First-principles data

Au1 Ga3 Mg3 Pd2 (space group #189)
functional: r²SCAN
cell volume V: 151.0 Å³
number of atoms in the cell: 9

Sr3Cr2O8 (space group R-3m)
functional: revPBE+D3
unit cell volume (hexagonal axes): 546.8 Å³
number of atoms in the cell: 39